Simulation summary

When Sn2GeSi in #12 is calculated with DFT (PBE), the conventional cell volume is 456.4 Å³ and the number of formula units Z is 4.